DFT results

Formula	Space group	Theory	Maximum spin polarization of the phonon-limited current over all directions [%]	Absolute value of the average spin polarisation of the phonon-limited current [%]	Smallest principal value of the phonon-limited resistivity tensor at room temperature [micro-ohm cm]
Sc2Fe3Al	P63/mmc	PBEsol	0.00	0.00	106.09